First-principles data

| crystal | symmetry | theory | result |
|---|---|---|---|
| C20H28N4NiO14 | P-1 | r2SCAN+rVV10 | C24 2.3 GPa; C25 -7.7 GPa; C26 24.6 GPa; C34 2.0 GPa; C35 -8.4 GPa; C36 -1.2 GPa |
| C₂₄H₃₂CdN₄O₁₄S₂ | P1̄ | r2SCAN+rVV10 | C44 13.3 GPa; C55 7.5 GPa; C66 15.9 GPa; C14 -5.4 GPa; C15 6.2 GPa; C16 -6.2 GPa |
| MnIn₂Zr₂S₆ | C2/m | r2SCAN | C44 14.2 GPa; C55 19.5 GPa; C66 24.1 GPa; C15 -6.6 GPa; C25 2.9 GPa; C35 0.2 GPa |
| Ir | R-3m | r2SCAN | C11 683 GPa; C12 216 GPa; C13 230 GPa; C33 676 GPa; C44 140 GPa; C14 9.9 GPa |